Simulation summary

According to SevenNet-l3i5 (machine-learned potential), titanium nickel phosphide (TiNi6P4) (P-6m2, No. 187) has a cell volume of 128.6 Å³, a number of formula units Z of 1 and a volume per atom of 11.69 Å³.
At the DFT-LDA level, CdHgPF (P-6m2, No. 187) shows a cell volume (4 atoms) of 81.32 Å³.
At the DFT (PBEsol) level, CdRh2 (Fd-3m) shows a cell volume (24 atoms) of 381.9 Å³ and a volume per atom of 15.91 Å³.
According to r2SCAN meta-GGA, sodium zinc silicide (Na6ZnSi2) (C2/m, No. 12) has a cell volume (18 atoms) of 437.4 Å³.